Computed values

Task: estimate the EAM (force field) result for rhombohedral AgAl6 [#148].
Answer: volume of the unit cell (hexagonal axes) 349.9 Å³ and number of formula units Z 3

Task: estimate the LDA result for rhombohedral Ca4As2BrI [#166].
Answer: volume of the unit cell (hexagonal axes, 24 atoms) 665.8 Å³

Task: estimate the PBEsol result for tetragonal Mn3Rh3Sn2 [#99].
Answer: volume of the unit cell 116.9 Å³ and number of formula units Z 1

Task: estimate the MACE-MPA-0 (machine-learned potential) result for orthorhombic CaCu2O3 [#65].
Answer: volume of the unit cell 146.5 Å³ and number of atoms in the cell 12

Task: estimate the PBE result for LaCoSb2 [P4/nmm].
Answer: volume of the unit cell (Z = 2) 196.9 Å³

Task: estimate the PBEsol result for tetragonal LaLu2Cu [#99].
Answer: volume of the unit cell 101.0 Å³ and number of formula units Z 1

Task: estimate the GFN1-xTB (tight binding) result for β-Ga2O3 [#12].
Answer: volume of the unit cell (20 atoms) 223.6 Å³ and volume per atom 11.18 Å³

Task: estimate the r2SCAN result for Rh2GaAs [Pmn21].
Answer: volume of the unit cell (8 atoms) 120.9 Å³

Task: estimate the PET-OMAD-S+D3(BJ) (machine-learned potential) result for zinc-blende GaSb [F-43m].
Answer: volume of the unit cell 219.9 Å³ and number of formula units Z 4

Q: What does r2SCAN give for cubic MgNbOsAl [#216]?
A: The volume of the unit cell (Z = 4) is 248.3 Å³.

Q: What does LDA give for cubic perovskite CaZrO3?
A: The volume of the unit cell (5 atoms) is 67.15 Å³ and the volume per atom is 13.43 Å³.

Task: estimate the r2SCAN+rVV10 result for monoclinic C2P4O4S4F4 [#13].
Answer: volume of the unit cell (36 atoms) 640.1 Å³

Task: estimate the HSE06 result for tetragonal Sc3Cu4 [#139].
Answer: volume of the unit cell 233.7 Å³ and number of formula units Z 2

Q: What does BEEF-vdW give for rhombohedral Li3AlF6 [#146]?
A: The volume of the unit cell (hexagonal axes, Z = 3) is 297.6 Å³.

Task: estimate the PBE result for face-centered cubic Pt.
Answer: volume of the unit cell (4 atoms) 62.46 Å³

Q: What does WC give for orthorhombic Cs2AgAuTiS4 [#21]?
A: The volume of the unit cell (18 atoms) is 479.9 Å³.

Q: What does PBEsol give for monoclinic Ti2TaGe3 [#13]?
A: The volume of the unit cell is 195.0 Å³ and the number of formula units Z is 2.

Task: estimate the r2SCAN result for monoclinic Sc5SbTe5 [#12].
Answer: volume of the unit cell (22 atoms) 603.9 Å³ and volume per atom 27.45 Å³

Q: What does LDA give for TaRh2 [Cmmm]?
A: The volume of the unit cell is 172.9 Å³ and the number of formula units Z is 4.

Task: estimate the r2SCAN result for trigonal KIrSe2 [#164].
Answer: volume of the unit cell 92.72 Å³, number of atoms in the cell 4 and volume per atom 23.18 Å³

Q: What does PBE give for orthorhombic HfPtSi [#62]?
A: The volume of the unit cell is 195.4 Å³ and the number of formula units Z is 4.

Q: What does PBEsol give for rhombohedral Ga6AlN3As4 [#160]?
A: The volume of the unit cell (hexagonal axes) is 736.4 Å³ and the number of atoms in the cell is 42.

Task: estimate the PBE result for tetragonal BaLa2CrTe5 [#140].
Answer: volume of the unit cell 1207 Å³, number of formula units Z 4 and volume per atom 33.53 Å³

Q: What does r2SCAN give for CsB3S5 [P1]?
A: The volume of the unit cell is 214.0 Å³ and the number of formula units Z is 1.

Task: estimate the r2SCAN+U+rVV10 result for Na2TlMnI6 [R3].
Answer: volume of the unit cell (hexagonal axes) 1099 Å³, number of formula units Z 3 and volume per atom 36.63 Å³

Q: What does PET-MAD-S 1.6+D3(BJ) (machine-learned potential) give for triclinic Cd2SiGeP3Bi [#1]?
A: The volume of the unit cell (Z = 1) is 191.5 Å³.

Q: What does r2SCAN give for tetragonal Mg2Pt2Sn [#127]?
A: The volume of the unit cell is 176.8 Å³ and the number of formula units Z is 2.

Task: estimate the SevenNet-0 (machine-learned potential) result for tetragonal Cu2CdO4 [#141].
Answer: volume of the unit cell (28 atoms) 357.0 Å³ and volume per atom 12.75 Å³

Task: estimate the PBEsol result for tetragonal TiNiCuAl [#99].
Answer: volume of the unit cell (4 atoms) 51.56 Å³

Task: estimate the r2SCAN result for tetragonal CdIn2Sn [#123].
Answer: volume of the unit cell 102.4 Å³ and number of atoms in the cell 4

Q: What does r2SCAN give for tetragonal Au2InAlTe4 [#121]?
A: The volume of the unit cell is 506.9 Å³ and the number of formula units Z is 2.

Q: What does r2SCAN+rVV10 give for Rb2UTe3 [C2/m]?
A: The volume of the unit cell is 966.2 Å³ and the number of formula units Z is 4.